DFT results

Crystal	Space group	Theory	Longest distance from Nb to its first shell of neighbours [Å]
NbGeO4	Cmmm	r2SCAN	2.056